Simulation summary

BeCdGe2P4 (space group I-4) / DD-r2SCANH with spin-orbit coupling / DD-r2SCANH minimum direct gap minus fundamental gap: 0.30 eV
potassium metaarsenate (space group P212121) / DD-r2SCANH with spin-orbit coupling / DD-r2SCANH minimum direct gap minus fundamental gap: 0.06 eV
Sr3SbBO3 (space group P63/mmc) / DD-r2SCANH with spin-orbit coupling / DD-r2SCANH minimum direct gap minus fundamental gap: 0.14 eV
CdZn3S4 (space group P-43m) / DD-r2SCANH with spin-orbit coupling / DD-r2SCANH minimum direct gap minus fundamental gap: 0.00 eV
YTa3O9 (space group P21/m) / DD-r2SCANH with spin-orbit coupling / DD-r2SCANH minimum direct gap minus fundamental gap: 0.17 eV
zinc telluride (space group P6422) / DD-r2SCANH with spin-orbit coupling / DD-r2SCANH minimum direct gap minus fundamental gap: 0.03 eV
ZnAl2SnN4 (space group P-42m) / DD-r2SCANH with spin-orbit coupling / DD-r2SCANH minimum direct gap minus fundamental gap: 0.00 eV
cadmium telluromolybdate (space group P-421m) / DD-r2SCANH with spin-orbit coupling / DD-r2SCANH minimum direct gap minus fundamental gap: 0.10 eV
K2Cd2O3 (space group P21/c) / DD-r2SCANH with spin-orbit coupling / DD-r2SCANH minimum direct gap minus fundamental gap: 0.00 eV
Ca4SbBr5 (space group I41/amd) / DD-r2SCANH with spin-orbit coupling / DD-r2SCANH minimum direct gap minus fundamental gap: 0.00 eV
ZnIn3AsSe4 (space group P1) / DD-r2SCANH with spin-orbit coupling / DD-r2SCANH minimum direct gap minus fundamental gap: 0.00 eV